Formula & Space group & Functional & Result \\
\hline
Sc$_{4}$Ni$_{2}$AlGe$_{4}$ & #12 & r2SCAN meta-GGA & interband ε$_{2}$ at 3 eV 14; interband ε$_{2}$ at 5 eV 9.7 \\
Hf2Pt9In & P4/mmm & r2SCAN meta-GGA & interband ε$_{2}$ at 0.5 eV 26; interband ε$_{2}$ at 0.75 eV 25; interband ε$_{2}$ at 1 eV 22; interband ε$_{2}$ at 1.25 eV 21; interband ε$_{2}$ at 1.5 eV 25; interband ε$_{2}$ at 2 eV 40 \\
HfTaTe4 & P2/m & r2SCAN+rVV10 & interband ε$_{2}$ at 3 eV 5.6; interband ε$_{2}$ at 5 eV 9.8 \\
SrPt$_{2}$Zn & #166 & r2SCAN meta-GGA & interband ε$_{2}$ at 3 eV 11; interband ε$_{2}$ at 5 eV 5.1 \\
CaZnSn & P63mc & r2SCAN meta-GGA & interband ε$_{2}$ at 3 eV 15; interband ε$_{2}$ at 5 eV 5.7 \\
Ba$_{4}$Zn$_{3}$ & #139 & r2SCAN+rVV10 & interband ε$_{2}$ at 3 eV 5.6; interband ε$_{2}$ at 5 eV 2.6 \\
Zr4Zn2N & Fd-3m & r2SCAN meta-GGA & interband ε$_{2}$ at 0.5 eV 60; interband ε$_{2}$ at 0.75 eV 36; interband ε$_{2}$ at 1 eV 36; interband ε$_{2}$ at 1.25 eV 29; interband ε$_{2}$ at 1.5 eV 23; interband ε$_{2}$ at 2 eV 20 \\
YbNiAl & P-62m & r2SCAN meta-GGA & interband ε$_{2}$ at 3 eV 11; interband ε$_{2}$ at 5 eV 5.3 \\